Computed values

compound & space group & theory & isotropic Migdal–Eliashberg critical temperature [K] \\
\hline
Ho2ZnSb4 & #115 & isotropic Eliashberg theory in r2SCAN & 0.2 \\
Ti2AlN & P63/mmc & isotropic Eliashberg theory in r2SCAN & 0.0 \\